Calculated properties

AlFe2Si (Fm-3m, no. 225) was studied in DFT-r2SCAN, where its average volume per atom equals 10.8 A^3/atom.

Within DFT-HSE06, Hf_In in InGaS3 (P61, no. 169) (sublattice concentration 1/6) (remark: doubtful: it includes the strain energy of another functional's geometry) is found to have a substitutional energy of -1.34 eV.